Computed values

With r2SCAN, we obtain for Ca2Ni2Rh (Immm) a mean interband ε″ (800–2500 nm) of 29.